LDA run on monoclinic Al4 As1 B2 N4 P1 [Cm, No. 8], same cell size and shape as Ga₄B₂N₄AsP finished: me* = 0.32 mₑ
r²SCAN+U run on orthorhombic thulium orthochromite [Pnma, No. 62] finished: me* = 1.40 mₑ
r²SCAN run on Sr6TeS4Se [C2/m], at 1.5 GPa (remark: doubtful) finished: me* = 0.40 mₑ
r²SCAN+rVV10 run on monoclinic Cd1 Ga1 In1 Se2 Te2 [C2, No. 5] finished: me* = 0.17 mₑ
r²SCAN+rVV10 run on orthorhombic Al2 K3 Sb3 [Cmcm, No. 63] finished: me* = 0.57 mₑ
r²SCAN+rVV10 run on monoclinic C₅H₆ClCrNO₃ [Cc, No. 9] finished: me* = 32.00 mₑ
r²SCAN run on titanite-type CaAlTaO₅ finished: me* = 1.20 mₑ
PBEsol+D3 run on Sb2S2Te [R-3m] finished: me* = 0.11 mₑ
r²SCAN+rVV10 run on trigonal As2 B2 Ga1 Sb1 [P3m1, No. 156] finished: me* = 0.17 mₑ
HSE06+D3(BJ) run on C4H8N10O8 [P-1], -3% biaxial strain in the (001) plane (remark: doubtful) finished: me* = 4.56 mₑ
r²SCAN run on orthorhombic Ac2 H1 In1 S5 [Cmc2₁, No. 36] finished: me* = 0.34 mₑ
r²SCAN+U run on triclinic Fe1 Mg4 O5 [P1̄, No. 2] finished: me* = 9.80 mₑ
r²SCAN run on tetragonal lithium carbodiimide [I4/mmm, No. 139], under biaxial strain of +1% in the (001) plane finished: me* = 0.75 mₑ
r²SCAN run on Ba2CuSn2F14 [C2/c] finished: me* = 24.00 mₑ
r²SCAN run on Cs2La2SSe3 [P3m1] finished: me* = 0.62 mₑ
r²SCAN run on rhombohedral Al1 As2 B4 P3 [R3m, No. 160] finished: me* = 0.32 mₑ
r²SCAN+D3(BJ) run on hexagonal Se1 Te2 [P6₃mc, No. 186], uniaxial [0001] strain of +3% finished: me* = 0.13 mₑ
GGA-PBEsol run on rhombohedral ordered In₀.₆Al₀.₄P [R3m, No. 160] (remark: doubtful) finished: me* = 0.11 mₑ
GGA-PBEsol run on monoclinic Ba2 Bi1 Nb1 O6 [C2/m, No. 12] finished: me* = 0.48 mₑ
r²SCAN+U run on Na2MnSiO4 [Pc] finished: me* = 0.46 mₑ
HSE06 run on rhombohedral Ir1 Mg1 O6 Sr3 [R3̄c, No. 167] finished: me* = 8.20 mₑ
r²SCAN+rVV10 run on monoclinic Cl6 Pb1 Zr1 [C2/m, No. 12] finished: me* = 2.20 mₑ
r²SCAN+U run on rhombohedral Ni2 O6 Sr3 [R3̄c, No. 167] finished: me* = 7.10 mₑ
rSCAN run on Pb4Te2Br3Cl [Cm] finished: me* = 0.25 mₑ
TASK run on orthorhombic ordered Ga₀.₁₂₅Al₀.₈₇₅As [Pmm2, No. 25] (remark: doubtful) finished: me* = 0.33 mₑ
r²SCAN run on rhombohedral Be1 Mg2 Te5 Zn2 [R3m, No. 160] finished: me* = 0.17 mₑ
r²SCAN run on cubic gadolinium oxyhydride [F4̄3m, No. 216] finished: me* = 1.50 mₑ
r²SCAN+rVV10 run on tetragonal Cl5 Tl3 Zn1 [I4/mcm, No. 140] finished: me* = 0.73 mₑ
r²SCAN run on Cs3BaCa2H9 [P-3m1] finished: me* = 0.51 mₑ
N12 run on orthorhombic ordered ZnS₀.₈Se₀.₂ [Imm2, No. 44] finished: me* = 0.18 mₑ
GGA-PBEsol run on monoclinic Be4 Cd1 S1 Te6 Zn2 [Cm, No. 8] finished: me* = 0.46 mₑ
r²SCAN+rVV10 run on orthorhombic Au1 Ba1 S1 Te2 Y1 [Cmcm, No. 63] finished: me* = 0.58 mₑ